First-principles data

| Formula | Symmetry | System | expt. | Functional | Remark | Result |
|---|---|---|---|---|---|---|
| a-Ti9.5Nb8.3Ta7.6Bi6.3O68.3 | - | - | - | r2SCAN+rVV10 | a learned potential made the glass | density 6.01 g/cm³ |
| La3Mo2N6 | I4/mmm | - | - | DFT-r2SCAN | elastically unstable | density 7.19 g/cm³ |
| W2TiO6F3 | P3m1, no. 156 | - | - | DFT-PBEsol | - | density 5.56 g/cm³; energy above competing phases 9 meV/atom; states at Fermi level 0.31 per eV per atom |
| Ga5NiSc | P4/mmm, no. 123 | - | - | r2SCAN+rVV10 | - | density 6.80 g/cm³; energy above competing phases -4 meV/atom; cohesive energy 3.94 eV/atom; states at Fermi level 0.34 per eV per atom |
| nickel-molybdenum-boron amorphous alloy (50 at.% Ni, 24 at.% Mo and 26 at.% B) | - | - | - | DFT-r2SCAN | a learned potential made the glass | density 8.668 g/cm³; mean coordination 11.8; mean bond length 2.455 Å; formation energy -0.0709 eV/atom |
| a-Ti14Te19.3O66.7 | - | - | - | r2SCAN+rVV10 | a learned potential made the glass | density 4.902 g/cm³; Young's modulus 60.5 GPa; mean coordination of the cations 4.53; mean bond length 1.941 Å; formation energy -2.01 eV/atom |
| MoTaO4 | P2/c, no. 13 | - | - | DFT-r2SCAN | - | density 8.22 g/cm³; cohesive energy 6.65 eV/atom |
| cobalt-iron-zirconium-boron amorphous alloy (39 at.% Co, 21 at.% Fe, 17 at.% Zr and 23 at.% B) | - | - | - | DFT-r2SCAN | a learned potential made the glass | density 7.49 g/cm³ |
| Al2Sr3As4 | C2/c, no. 15 | - | density 4.259 g/cm³ (monoclinic, 200 K, from X-ray cell) | DFT-HSE06 | - | density 4.220 g/cm³; mean distance to the nearest neighbour 2.678 Å; lattice constant a 13.55 Å; lattice constant b 10.47 Å; lattice constant c 6.837 Å; β of the conventional cell 90.56 ° |
| SnLi2SiS4 | I-42m, no. 121 | - | - | DFT-PBEsol | - | density 3.11 g/cm³; energy above competing phases 7 meV/atom |
| Heusler ScPd2Sn | Fm-3m | - | - | DFT-r2SCAN | - | density 8.93 g/cm³; energy above competing phases -36 meV/atom; cohesive energy 4.74 eV/atom; states at Fermi level 0.42 per eV per atom |
| Al8Pd2NiCoFe4 | P4/mmm, no. 123 | - | - | r2SCAN+rVV10 | - | density 6.41 g/cm³; energy above competing phases 31 meV/atom; cohesive energy 4.75 eV/atom; states at Fermi level 0.24 per eV per atom |
| Al2RhSi | P63/mmc, no. 194 | - | - | DFT-r2SCAN | - | density 5.21 g/cm³; energy above competing phases 212 meV/atom; cohesive energy 4.77 eV/atom; states at Fermi level 0.33 per eV per atom |
| MgAlO5As | C2/c, no. 15 | - | - | DFT-r2SCAN | - | density 3.82 g/cm³ |
| pyrite-type ruthenium disulfide | Pa-3, no. 205 | - | density 6.23 g/cm³ (laurite, calculated from X-ray cell), cohesive energy 4.87 eV per atom (heats of formation) | r2SCAN+rVV10 | - | density 6.19 g/cm³; cohesive energy 5.02 eV/atom |
| In2SeS2 | R3m, no. 160 | - | - | DFT-r2SCAN | - | density 4.75 g/cm³; energy above competing phases 20 meV/atom; cohesive energy 3.37 eV/atom |
| BaGe7P10 | P1, no. 1 | - | - | DFT-r2SCAN | - | density 3.982 g/cm³; mean distance to the nearest neighbour 2.377 Å; lattice constant a 6.369 Å; lattice constant b 8.337 Å; lattice constant c 8.384 Å; mean distance from the Ge site to its 4 nearest neighbours 2.337 Å |
| In3Sc2 | P4/m, no. 83 | - | - | DFT-r2SCAN | - | density 6.39 g/cm³; energy above competing phases 19 meV/atom; cohesive energy 3.53 eV/atom; states at Fermi level 0.66 per eV per atom |
| CeRh2GeSi | I4mm | - | - | DFT-r2SCAN | - | density 8.46 g/cm³; energy above competing phases -4 meV/atom; cohesive energy 5.71 eV/atom; states at Fermi level 0.65 per eV per atom |
| GaAlS3 | P-3m1 | no spin | - | r2SCAN+rVV10 | - | density 3.48 g/cm³; cohesive energy 4.12 eV/atom; states at Fermi level 0.117 per eV per atom |
| La2PtGa | P4/mmm | - | - | DFT-r2SCAN | - | density 8.765 g/cm³; mean distance to the nearest neighbour 3.191 Å; lattice constant a 3.697 Å; lattice constant c 7.522 Å; mean distance from the Pt site to its 8 nearest neighbours 3.160 Å |
| TiTaVB6 | P-6m2 | - | - | DFT-r2SCAN | - | density 7.46 g/cm³; energy above competing phases 22 meV/atom; cohesive energy 6.92 eV/atom; states at Fermi level 0.33 per eV per atom |
| ZrAlLaO5 | P21/c, no. 14 | - | - | DFT-r2SCAN | - | density 5.12 g/cm³; energy above competing phases 59 meV/atom; cohesive energy 7.03 eV/atom |
| Sc3Mo8N16 | R-3m | - | - | DFT-r2SCAN | - | density 6.84 g/cm³; energy above competing phases 48 meV/atom; cohesive energy 5.84 eV/atom; states at Fermi level 0.34 per eV per atom |
| thallium(I) sulfide | P-3m1, no. 164 | - | Tl2S (carlinite, R-3): density 8.39 g/cm³ (single crystal) | vdW-DF-cx | - | density 8.25 g/cm³; energy above competing phases 15 meV/atom; states at Fermi level 0.08 per eV per atom |
| Ac2O2Te | I4/mmm, no. 139 | - | - | DFT-r2SCAN | - | density 8.24 g/cm³; energy above competing phases -242 meV/atom; cohesive energy 6.28 eV/atom |
| skutterudite CoAs3 | Im-3 | - | density 6.84 g/cm³ | DFT-r2SCAN | - | density 6.83 g/cm³; energy above competing phases -77 meV/atom; cohesive energy 3.62 eV/atom |
| potassium bismuth tungstate | C2/c, no. 15 | - | density 7.51 g/cm³ (single crystal, calculated from the unit cell, X-ray density) | DFT-r2SCAN | - | density 7.46 g/cm³; energy above competing phases -13 meV/atom; cohesive energy 5.67 eV/atom |
| magnesium orthostannate | Cmmm, no. 65 | - | Mg2SnO4 (Fd-3m): density 4.74 g/cm³ | DFT-r2SCAN | - | density 4.73 g/cm³; energy above competing phases 124 meV/atom; cohesive energy 4.97 eV/atom |
| Cr3Pt3Te4 | Cmmm, no. 65 | - | - | DFT-r2SCAN | - | density 8.82 g/cm³; energy above competing phases 540 meV/atom; cohesive energy 3.57 eV/atom; states at Fermi level 0.51 per eV per atom |
| Na2NiSc2O5 | R3m | - | - | DFT-r2SCAN | - | density 4.08 g/cm³; energy above competing phases 48 meV/atom; cohesive energy 5.58 eV/atom |
| Pb2S3 | P21/c, no. 14 | at a pressure of 2 GPa | - | DFT-r2SCAN | - | density 6.539 g/cm³; mean distance to the nearest neighbour 2.510 Å; shortest distance from S to its first shell of neighbours 2.076 Å; longest distance from S to its first shell of neighbours 3.423 Å; change in volume -0.039 % |